DFT results

When ZnAl2Se4 (defect chalcopyrite, I-4) is measured, the bulk modulus is 43.7 GPa (second-order Birch-Murnaghan fit, high-pressure X-ray diffraction). We ran PET-OMAD-S (machine-learned potential) on ZnAl₂Se₄ (I4̄) (lattice parameters set to CdAl₂Se₄ values) and found that its bulk elastic modulus is 31 GPa.
We ran r2SCAN on AuIn2 (Fm-3m) and found that its EPC constant λ is 0.406 and its electron MFP at 300 K is 15.29 nm.
When Ag₂ZnGeS₄ (I4̄) (ε_biax = -1.5% in the (001) plane) is calculated with LDA, the V/N is 20 A^3/atom.
When VS₂Br₂ (C2/m) is calculated with r2SCAN+rVV10, the E_form is -0.8 eV per atom.
We ran PET-OMat-S (machine-learned potential) on Y₂CoAgBi₂ (R3m) and found that its E_form is -0.5 eV per atom.
We ran TPSS on B1 SiC (remark: doubtful: it includes the strain energy of another functional's geometry) and found that its energy relative to zinc blende is 753.1 meV/atom.
We ran LDA on VZrTiN₃ (I4mm) and found that its electronic DOS in a window of about ±0.2 eV centered on the Fermi energy is 0.550 states/eV per atom.
We ran r2SCAN on LaPtP (I4₁md) and found that its magnetization M is 0.0 Bohr magnetons per atom.